GaP₃ (R3̄m); GGA-PBEsol; volume of the conventional unit cell (hexagonal axes, 24 atoms): 407.1 Å³
Ba₂TeSe₂S (P1); MACE-MPA-0 (machine-learned potential); conventional cell volume: 213.9 Å³; number of atoms in the cell: 6
CuMg2AlSe4 (I-42m); r²SCAN+rVV10; cell volume V: 378.1 Å³; number of formula units Z: 2
HfTiMo₄ (F4̄3m); r²SCAN; unit cell volume: 417.1 Å³; number of formula units Z: 4
Ge2ZnO3 (P21/m); rev-vdW-DF2; conventional cell volume: 178.4 Å³; number of atoms in the cell: 12
In₄Se₃S (P3m1); PBE+D3(BJ); unit-cell volume: 227.5 Å³; number of atoms in the cell: 8
NiAl₅ (P4/mmm); r²SCAN; unit cell volume (Z = 1): 87.26 Å³
ErPt₂ (Fd3̄m); B3LYP; unit cell volume: 457.0 Å³; number of atoms in the cell: 24; volume per atom: 19.04 Å³